Simulation summary

According to r2SCAN meta-GGA, IrInMg2O6 (space group R3, #146) has an energy above hull of 74 meV/atom, a cohesive energy of 4.89 eV/atom, a density of 6.79 g/cm³ and a formation energy with spin-orbit coupling of -1.903 eV/atom.